First-principles data

* C3H12NNaO8P2 (P-1), CB electrons: HSE06 with spin–orbit coupling Seebeck coefficient at 900 K (doping 1e+18 per cm³) -655 μV/K, Seebeck coefficient at 900 K (doping 1e+19 per cm³) -457 μV/K, Seebeck coefficient at 900 K (doping 1e+20 per cm³) -260 μV/K, Seebeck coefficient at 900 K (doping 1e+21 per cm³) -72 μV/K
* Rb3Tl2PuO6 (C2/m): r2SCAN+U net moment 0.0 μB per atom